HSE06 gives CaThTa2O8 (C2) a calculated band gap of 5.81 eV. PBE+D3(BJ) gives β-beryllia an energy relative to the wurtzite structure of 19.52 meV/atom. GFN1-xTB (tight binding) gives wurtzite BP (P63mc) (+0.8% biaxial strain in the (11-20) plane) a hole mass (harmonic mean over directions) of 0.291 m_e, an energy relative to the unstrained cell of 1.943 meV/atom and a mean in-plane stress, positive in tension of 3.211 GPa. PBEsol predicts that CrB-type calcium monosilicide (2 GPa) has an electron-phonon coupling constant λ of 0.248 and an electrons' mean free path at 300 K of 8.830 nm.